First-principles data

Compound  Space group  Case  Method  Result
SrPd2SiP  I4mm  on the lattice of SrPd2GeP  hybrid DFT (HSE06)  density of states within about 0.2 eV of the Fermi level 0.337 states/eV per atom
Cl8 In2 Sr1 U1  Pmmm, No. 47  -  r2SCAN+rVV10 shifted to the HSE06 gap  computed onset above band gap 0.00 eV; onset of direct absorption at 10 per μm 4.36 eV; direct absorption at 589 nm 2.9 per μm; efficiency of an ideal solar cell 0.5 μm thick by direct absorption 31.1 %